{"compound": "Y₃PbC", "space_group": "Pm3̄m", "method": "the RPA on the bulk modulus (on r2SCAN's orbitals)", "bulk modulus K calculated within the RPA [GPa]": 94.9}